| crystal | space group | system | method | remark | result |
|---|---|---|---|---|---|
| monoclinic CdS2SeTeZn3 | No. 8 | - | PET-OMat-S (machine-learned potential) | - | formation energy -0.65 eV per atom |
| tetragonal AsCo4Mn3 | No. 139 | - | r²SCAN | - | volume 11.6 Å³ per atom |
| rhombohedral Sc2Y3(11-20) surface | No. 166 | 3.4 Å film | r²SCAN+SOC | - | work function 2.99 eV |
| monoclinic O5PtSe2 | No. 15 | at 600 K | r²SCAN+rVV10 | - | frequency below which heat is carried in 100 nm grains (50%) 44 cm-1; frequency below which heat is carried in 100 nm grains (90%) 216 cm-1 |
| monoclinic BiS2Ti | No. 13 | - | r²SCAN | - | states at Fermi level with spin-orbit coupling 0.55 per eV per atom |
| Nb2FeB2 | P4/mbm | (100) surface, ending in half a plane of Fe over B | r²SCAN | - | outer atoms move out from slab middle (Fe) -0.12 Å |
| triclinic AlGa2InO6 | No. 2 | - | r²SCAN | - | volume 11.1 Å³ per atom |
| BaGe7N10 | Pc | (100) surface | r²SCAN | may be polar | surface energy 1.75 J/m² |
| clinocervantite (antimony(III,V) oxide) | - | H(i) defect | r²SCAN with HSE06 band edges | - | unpaired electrons (charge +1) 0.00; unpaired electrons (charge 0) 1; unpaired electrons (charge -1) 0.00 |
| hexagonal HMnO5Rh2 | No. 187 | - | r²SCAN+rVV10, by a search for non-collinear orders | - | net moment with spins free to turn 0.00 μB per formula unit |
| orthorhombic InMg2N4P | No. 31 | V(Mg) defect, in equilibrium with the phases into which the crystal would decompose | r²SCAN with HSE06 band edges | - | formation energy with Fermi level in mid gap 3.77 eV |
| monoclinic CoCu2La8 | No. 12 | - | r²SCAN | - | states at the Fermi level 0.97 per eV per atom |